Simulation summary

Crystal; Space group; Method; Result
Sn2MnY6; P-62m; r2SCAN; magnetic moment 0.04 μB per formula unit
CeLaS2F2; P4mm; r2SCAN; magnetic moment 1.00 μB per formula unit
Tc2WC3; P-62m; r2SCAN; net moment 0.00 μB/formula unit
BaPtO3; P63/mmc; PBE; magnetic moment 0.00 μB/formula unit